| Formula | Space group | Functional | Result |
|---|---|---|---|
| Sr3LaTa3O12 (strontium lanthanum tantalum oxide) | R3m | SevenNet-0 (machine-learned potential) | unit cell volume (hexagonal axes) 770.5 Å³; number of formula units Z 3; volume per atom 13.52 Å³ |
| gallium(III) selenide | R-3m | PBE+D3(BJ) | volume of the conventional unit cell (hexagonal axes) 317.3 Å³; number of atoms in the cell 15 |
| Cu4In3Sn2Sb (copper indium tin antimonide) | P3m1 | r²SCAN | volume of the conventional unit cell 203.1 Å³; number of atoms in the cell 10 |
| intermetallic V6Co5Ir | Immm | PBEsol | cell volume V 288.9 Å³; number of atoms in the cell 24 |
| GdTaO4 | P2/c | PBE | cell volume (Z = 2) 155.3 Å³ |
| La3Au2 | I4/mmm | HISS | cell volume 304.5 Å³; number of atoms in the cell 10 |
| Si2GeSn | Pmm2 | PBEsol | unit cell volume 95.76 Å³; number of formula units Z 1; volume per atom 23.94 Å³ |
| CaFeO2 (calcium iron oxide) | P-4m2 | r²SCAN+U+rVV10 | unit cell volume 49.40 Å³; number of atoms in the cell 4 |
| Al3Ga4N2As5 | R3m | r²SCAN | conventional cell volume (hexagonal axes, 42 atoms) 804.5 Å³ |
| Hf2N2O | P21/m | PBEsol | unit-cell volume (Z = 2) 122.1 Å³ |
| bismuth-II | - | SevenNet-l3i5 (machine-learned potential) | unit cell volume (4 atoms) 136.5 Å³; volume per atom 34.12 Å³ |
| intermetallic TaRuCu4 | F-43m | r²SCAN | volume of the unit cell 301.0 Å³; number of atoms in the cell 24 |
| AuUTe (gold uranium telluride) | P4/nmm | PBE | volume of the conventional unit cell (Z = 2) 157.3 Å³ |
| intermetallic ThBi3 | Pm-3m | PET-OMat-S (machine-learned potential) | unit cell volume (4 atoms) 123.3 Å³ |
| ZnCd2S2Se | P3m1 | r²SCAN | unit-cell volume 147.0 Å³; number of atoms in the cell 6; volume per atom 24.51 Å³ |
| Cs4AsP5 | Cm | PET-OMat-S (machine-learned potential) | unit-cell volume 769.5 Å³; number of formula units Z 2 |